RbI3 (space group Pnma), vacancy on the Rb sublattice (V(Rb)), Δμ from equilibrium with the host's decomposition products by r²SCAN+rVV10 with HSE06 band edges -> formation energy (E_F = E_g/2) 0.46 eV
Ti2SiCrC4 (space group P3m1) by TPSS (remark: doubtful: the run may have ended in a false, metastable or unconverged electronic or spin state) -> total magnetic moment per atom 0.00 Bohr magnetons per atom
zincblende MgS, S self-interstitial (S(i)) by r²SCAN with HSE06 band edges -> charge-state transition level (2+/1+) referenced to the VBM 0.85 eV, charge-state transition level (2+/1+) under the CBM 3.67 eV, charge-state transition level (1+/0) referenced to the VBM 0.87 eV, charge-state transition level (1+/0) under the CBM 3.65 eV, charge-state transition level (0/2-) referenced to the VBM 3.87 eV, charge-state transition level (0/2-) under the CBM 0.66 eV
La6Ru2RhAu (space group R3) by r²SCAN -> ε′(633 nm) 1.3, optical dielectric constant (imaginary part, 633 nm) 20
HfTiZn2 (space group Fm-3m) by r²SCAN -> CIELAB lightness L* 77, a* (CIELAB colour) 2, CIE b* 2, CIE 1976 a,b chroma 2
C34H22N6O14Zn4 (space group P-1) by r²SCAN+rVV10 -> shortest O–H distance 0.98 angstrom, shortest C–H distance 1.08 angstrom, shortest C–O distance 1.24 angstrom, shortest C–N distance 1.31 angstrom, shortest C–C bond length 1.38 angstrom, shortest Zn–O distance 1.97 angstrom
Tl3CuMn2Cl9 (space group C2/m) by r²SCAN+U -> volume 24.6 Å³/atom
Y2TiN2 (space group P2_1/m) by r²SCAN -> calculated density 5.21 g/cc, ΔE vs. competing phases 158 meV/atom, cohesive energy of the solid 5.96 eV atom⁻¹, DOS at the Fermi level 0.34 per eV per atom
C4H12N12Na2O6 (space group C2/m) by HSE -> calculated band-gap energy 3.34 eV
MgZn3S2Te2 (space group Pm) by GGA-PBEsol -> min. optical phonon freq. at Γ (imag. as negative) 32.66 cm-1
Al5N2P3 (space group Imm2) by GGA-PBEsol -> Θ_D (elastic) 627.4 K
Sr6GaAl (space group I4/mmm) by r²SCAN -> η_Q(Ga) 0.00, η_Q(Al) 0.00